compound; space group; case; method; remark; result
Nb3SCl7; P3m1; -; r²SCAN+rVV10; -; "niobium electric field gradient (V_zz) -9.80 ×10²¹ V/m²; asymmetry parameter of the electric field gradient at Nb 0.04; magnitude of the Nb quadrupole coupling constant 75.8 MHz; maximum niobium nuclear quadrupole resonance (NQR) frequency 12.6 MHz; sulfur electric field gradient (V_zz) -1.90 ×10²¹ V/m²; asymmetry parameter of the electric field gradient at S 0.00"
AcInOTe2; P4/nmm; -; r2SCAN; -; mean atomic volume 28.3 Å³/atom
Zr6RhPd; R-3; -; r2SCAN; -; "reflectivity for light of wavelength 450 nm 59 %; reflectivity for light of wavelength 550 nm 66 %; reflectivity for light of wavelength 633 nm 65 %; reflectivity for light of wavelength 650 nm 65 %"
KNaTiO3; C2/c; positive charge carriers (holes); r²SCAN + spin-orbit coupling; -; "S at carrier concentration 1e+18 cm⁻³ and T = 300 K 664 μV/K; S at carrier concentration 1e+19 cm⁻³ and T = 300 K 466 μV/K; S at carrier concentration 1e+20 cm⁻³ and T = 300 K 270 μV/K; S at carrier concentration 1e+21 cm⁻³ and T = 300 K 99 μV/K"
MnPd4Pt; Cmmm; -; r2SCAN; -; "saturation magnetisation μ_0M_s 0.74 T; spin polarisation at the Fermi level -18 %"
CoPdSb4; P2/m; -; r2SCAN; -; stiffness coefficient c46 -10.6 GPa
MnIrO4; Cmmm; -; r²SCAN+U; -; "worst-axis ρ_0λ 82.0 ×10⁻¹⁶ Ω m²; spin polarization of the current 50 %"
trigonal Nd2O2Se (0001) on wurtzite-stannite Cu2HgSiSe4 (010); -; -; r²SCAN+rVV10; -; "W_sep 0.666 J m-2; shortest distance across the interface 2.01 Å; interfacial dipole shift -0.738 eV"
Mo2PtCo5; Amm2; -; LDA; -; magnetization M 0.15 μB/atom
SrCu6As4; I4/mmm; -; r2SCAN; -; "bare conduction-electron plasma energy E_p 4.24 eV; smallest principal value of unscreened ħω_p 3.85 eV; position of the lowest plasmon resonance 15.13 eV; LSPR quality factor −ε′/ε″ (λ = 633 nm) 0.04; solar absorptance of an opaque sample 49 %; visible light transmittance of a 10 nm film 47 %"
Sc3Pd4Cd; R-3m; -; r2SCAN; -; mean atomic volume 17.5 Å³/atom
orthorhombic K2Se3 (110) on rhombohedral NaLuS2 (0001); -; -; r²SCAN+rVV10; -; "W_sep 0.523 J m-2; shortest distance across the interface 2.80 Å; interfacial dipole shift 1.01 eV"
LiErP4O12; C2/c; -; r²SCAN shifted to the HSE06 gap; -; "n(0) 1.61; high-frequency dielectric constant ε_∞ 2.58; refractive index at 589 nm 1.62; optical birefringence (λ → ∞) 0.027; Δn(589 nm) 0.028; V_d 82"
La3Zn2In3; Cmcm; -; r2SCAN; metallic, and in good metals electrons carry most of the heat; "ratio of bulk modulus to shear modulus 1.54; speed of longitudinal sound waves 3.85 km/s; transverse acoustic velocity 2.27 km/s; mean sound velocity v_m 2.52 km/s; T_Debye 250 K; amorphous limit of the lattice thermal conductivity 0.52 W m-1 K-1"
tetragonal Hf2Si (001) on face-centered cubic Al (100); -; -; r²SCAN+rVV10; -; "W_sep 3.69 J m-2; shortest distance across the interface 2.88 Å; work function of the film minus that of the substrate 0.0875 eV"
amorphous Hf61Nb34Si5 oxide; -; -; r²SCAN+rVV10; "a learned potential made the glass; this method failed its lab check; its conductivities tend to be low"; κ_AF(600 K) 0.899 W m-1 K-1